Cu3F12K2Sr (R-3m) by r2SCAN => minimum copper–fluorine bond distance d_min 1.86 Å, minimum strontium–fluorine bond distance d_min 2.52 Å, minimum potassium–fluorine bond distance d_min 2.59 Å
Mg6Sc2Zr (P6/mmm) by r2SCAN => shortest Mg–Mg distance 2.90 Å, shortest Sc–Sc distance 3.14 Å, shortest Zr–Zr distance 3.14 Å
CaCu2Y (P4/mmm) by r2SCAN => minimum yttrium–copper bond distance d_min 2.91 Å, minimum calcium–copper bond distance d_min 3.18 Å
C14H26N4O10 (P-1) by r2SCAN+rVV10 => minimum hydrogen–oxygen bond distance d_min 0.98 Å, minimum hydrogen–nitrogen bond distance d_min 1.03 Å, minimum carbon–hydrogen bond distance d_min 1.08 Å, minimum carbon–oxygen bond distance d_min 1.26 Å, shortest C–C distance 1.39 Å
Zr2TiNi3PdAs4 (Pm) by r2SCAN => minimum nickel–arsenic bond distance d_min 2.35 Å, minimum palladium–arsenic bond distance d_min 2.44 Å, minimum zirconium–arsenic bond distance d_min 2.61 Å, minimum titanium–arsenic bond distance d_min 2.64 Å
CuO4V (Imma) by r2SCAN+rVV10 => minimum vanadium–oxygen bond distance d_min 1.66 Å, minimum copper–oxygen bond distance d_min 1.83 Å
C12H15ClO3S (C2) by r2SCAN+rVV10 => minimum carbon–hydrogen bond distance d_min 1.08 Å, shortest C–C distance 1.39 Å, minimum carbon–oxygen bond distance d_min 1.41 Å, minimum oxygen–sulfur bond distance d_min 1.49 Å, minimum carbon–chlorine bond distance d_min 1.80 Å
ScTeS (Cmcm) by r2SCAN+rVV10 => minimum scandium–sulfur bond distance d_min 2.57 Å, shortest Te–Te distance 2.85 Å